MACE-MPA-0 (machine-learned potential) predicts that Li₆ZnCl₈ [Fm3̄m, #225] has a unit cell volume of 1111 Å³ and a number of formula units Z of 4.

MS2 gives alpha-sodium metathioantimonite a unit cell volume of 381.0 Å³ and a number of atoms in the cell of 16.

r2SCAN+rVV10 gives Ba2GaTaO6 [Fm-3m] a unit cell volume of 519.1 Å³ and a number of formula units Z of 4.

DFT-LDA gives Rb₂AgBi [Cmcm, #63] a unit cell volume of 570.6 Å³, a number of formula units Z of 4 and a volume per atom of 35.66 Å³.